compound & symmetry & functional & remark & result \\
\hline
Ti$_{2}$Rh$_{3}$ & I4/mmm & r2SCAN meta-GGA & - & unit cell volume 146.8 Å³; number of atoms in the cell 10 \\
NbRu3 & P63/mmc & DFT (PBEsol) & - & unit cell volume 114.3 Å³; number of atoms in the cell 8 \\
RuCoPtCu & P4mm & DFT (PBEsol) & - & unit cell volume 50.14 Å³; number of atoms in the cell 4 \\
PdCd3 & Pm-3m & DFT (PBE) & doubtful & unit cell volume 77.39 Å³; number of formula units Z 1 \\
CaTiF5 & C2/c & N12 & - & unit cell volume 409.4 Å³; number of formula units Z 4 \\
BaCaSi & P4/nmm & r2SCAN meta-GGA & - & unit cell volume (Z = 2) 202.7 Å³; volume per atom 33.78 Å³ \\
MoCr$_{2}$B$_{4}$ & Immm & r2SCAN meta-GGA & - & unit cell volume 122.1 Å³; number of atoms in the cell 14 \\
LuZnON & P3m1 & r2SCAN meta-GGA & - & unit cell volume (Z = 1) 50.88 Å³; volume per atom 12.72 Å³ \\
Sr3VO6 & P-1 & r2SCAN meta-GGA & - & unit cell volume (40 atoms) 618.8 Å³; volume per atom 15.47 Å³ \\
HfThSi$_{2}$O$_{8}$ & I$\bar{4}$m2 & MS1 & - & unit cell volume 290.5 Å³; number of formula units Z 2 \\
La3MnSb5 & P63/mcm & PET-OMat-S (machine-learned potential) & - & unit cell volume (Z = 2) 500.7 Å³ \\
GaAl$_{3}$O$_{6}$ & R3 & r²SCAN+rVV10 & - & unit cell volume (hexagonal axes) 261.9 Å³; number of formula units Z 3 \\
Li$_{10}$Mg$_{9}$Ta$_{4}$O$_{24}$ & P1 & r2SCAN meta-GGA & - & unit cell volume (47 atoms) 445.6 Å³ \\
CaMgAsN$_{3}$ & P2$_{1}$ & r2SCAN meta-GGA & - & unit cell volume 160.8 Å³; number of atoms in the cell 12; volume per atom 13.40 Å³ \\
vanadium phosphide & Pnma & PET-MAD-S 1.6 (machine-learned potential) & - & unit cell volume 105.9 Å³; number of atoms in the cell 8 \\
B2 ruthenium aluminide & - & AM05 & - & unit cell volume (2 atoms) 26.31 Å³ \\